| Compound | Space group | Functional | Remark | Result |
|---|---|---|---|---|
| Mg7(PO4)2(OH)8 | No. 14 | r²SCAN | - | bulk modulus 90 GPa |
| La8AuZn2 | No. 12 | r²SCAN | metallic, and in good metals electrons carry most of the heat | bulk over shear modulus 2.74; longitudinal sound speed 2.83 km/s; transverse sound speed 1.40 km/s; mean sound speed 1.57 km/s; Debye temperature 148 K; minimum lattice thermal conductivity 0.32 W/(m K) |